Compound	Symmetry	Theory	Magnetic moment per atom [μB per atom]
monoclinic NaAgBi2O4	C2	DFT (r2SCAN)	0.00
hexagonal MgWP2	P6_3/mmc	DFT (r2SCAN)	0.00
cubic CoNiBe2	Fm-3m	DFT (LDA)	0.00
tetragonal CaZnSn2P4	I-4	DFT (r2SCAN)	0.00
orthorhombic ReFeB	Pnma	DFT (r2SCAN)	0.00
RbRu(CN)3	Fm-3m	r²SCAN+rVV10	0.00
orthorhombic Rb2Au2Zn	Cmcm	DFT (r2SCAN)	0.00
tetragonal Rb2MnCl4	I4/mmm	DFT (PBE)	0.00